DFT results

crystal  symmetry  case  functional  remark  result
C5H7CdCl2N3O3  P-1  -  r2SCAN+rVV10  -  E_above_hull 142 meV per atom; cohesive energy Ec 4.49 eV per atom; mass density 2.39 g/cm3
C7H5NS5  P-1, #2  -1% uniaxial strain along [100]  r2SCAN+D3(BJ)  doubtful  orientationally averaged effective hole mass (harmonic average) 1.707 m_0
BiSeBr (bismuth selenide bromide)  P21/m, #11  -  rev-vdW-DF2  -  onset of the high-absorption region (α ≥ 10/μm) 2.240 eV; optical reflectivity at a wavelength of 589 nm 37.20 %; RI at 589 nm 4.108; imaginary part of the refractive index at 589 nm 0.271; RI at 193 nm 0.634; imaginary part of the refractive index at 193 nm 1.258
Al2SbP  I-42d  -  DFT-r2SCAN  -  powder SHG coefficient 24.4 pm/V; max. d_SHG (all polarizations parallel) 33.4 pm/V; Miller's delta 0.047 pm/V